Calculated properties

Formula & Symmetry & Method & Result \\
\hline
bismuth selenoiodide & Pnma & MACE-MPA-0 (machine-learned potential) & unit cell volume (12 atoms) 459.7 Å³ \\
Sr(OH)2 & Pnma & B3LYP & unit-cell volume (Z = 4) 248.2 Å³ \\
Mg-Zn-In compound MgZnIn$_2$ & P4/mmm & r2SCAN & unit cell volume 84.76 Å³; number of formula units Z 1 \\
gallium tantalate & I4$_1$md & r²SCAN+U & unit cell volume (Z = 4) 260.4 Å³; volume per atom 10.85 Å³ \\
ordered Zr$_{0.5}$Hf$_{0.5}$C & P$\bar{6}$m2 & PBEsol & cell volume 49.78 Å³; number of atoms in the cell 4; volume per atom 12.44 Å³ \\
zirconium tantalum vanadium oxide ZrTaV$_2$O$_6$ & R3 & MACE-MPA-0 (machine-learned potential) & unit-cell volume (hexagonal axes) 361.1 Å³; number of atoms in the cell 30 \\
SnZnO2 & P4mm & PBE+D3(BJ) & unit cell volume (4 atoms) 67.11 Å³; volume per atom 16.78 Å³ \\
Cs-Tl compound CsTl & Fddd & r2SCAN & unit cell volume (Z = 48) 4677 Å³ \\
KB$_2$H$_7$ & Imm2 & PBE & unit-cell volume (20 atoms) 248.4 Å³; volume per atom 12.42 Å³ \\
indium & I4/mmm & rSCAN & volume of the unit cell (2 atoms) 52.60 Å³ \\
Sc$_3$B$_4$Se & R$\bar{3}$m & PBEsol & unit cell volume (hexagonal axes) 286.6 Å³; number of formula units Z 3; volume per atom 11.94 Å³ \\
Cu-Zn-Ga compound Cu$_5$Zn$_4$Ga & P4/mmm & PET-OMAD-S (machine-learned potential) & unit cell volume (Z = 1) 124.5 Å³; volume per atom 12.45 Å³ \\